Computed values

[DFT (PBEsol)] NbMoW₂Ru₄Co₈ [I4mm]: unit-cell volume = 390.5 Å³, number of atoms in the cell = 32
[GAM] W₂Mo₂CrN₅ [P3m1]: unit-cell volume (10 atoms) = 98.86 Å³, volume per atom = 9.886 Å³
[r2SCAN+rVV10] ErCl₃ [Pnnm]: unit-cell volume (16 atoms) = 437.0 Å³
[r2SCAN+rVV10] In₇Ta₄F₂₄ [P-1]: unit-cell volume = 586.2 Å³, number of atoms in the cell = 35
[hybrid DFT (HSE06)] Ruddlesden-Popper Sr₂HfO₄ [I4/mmm]: unit-cell volume (14 atoms) = 213.2 Å³
[RPBE] PtAu [R-3m]: unit-cell volume (hexagonal axes, 6 atoms) = 102.6 Å³, volume per atom = 17.11 Å³
[DFT (PBEsol)] Ba₂Ca₂SiGeS₈ [Pm]: unit-cell volume = 339.5 Å³, number of formula units Z = 1
[rev-vdW-DF2] Rb₄Sr₃Bi(CO₃)₄SF₃ [Pmm2]: unit-cell volume = 486.4 Å³, number of atoms in the cell = 28
[SevenNet-0 (machine-learned potential)] NaLiPtH₄ [I-4m2] (remark: doubtful: it relaxed to a cell whose proportions differ from the given one's by over 8%): unit-cell volume = 169.1 Å³, number of atoms in the cell = 14
[DFT (PBE)] 8H-SiC [P6₃mc]: unit-cell volume = 168.0 Å³, number of atoms in the cell = 16
[GAM] delafossite AgInO₂: unit-cell volume (hexagonal axes) = 191.0 Å³, number of formula units Z = 3
[PET-MAD-S 1.6 (machine-learned potential)] TlO4Br [Pnma]: unit-cell volume = 428.5 Å³, number of atoms in the cell = 24
[DFT (PBEsol)] GeAs₂ [Pa-3]: unit-cell volume = 245.4 Å³, number of atoms in the cell = 12, volume per atom = 20.45 Å³
[SCAN] B1 ZrC: unit-cell volume (8 atoms) = 103.7 Å³
[HISS] Al₄P₂AsSb [Pmm2]: unit-cell volume = 182.7 Å³, number of atoms in the cell = 8
[SevenNet-0 (machine-learned potential)] Sc₂PdZn₆ [C2/m] (remark: doubtful: it relaxed to a cell whose proportions differ from the given one's by over 8%): unit-cell volume = 305.6 Å³, number of atoms in the cell = 18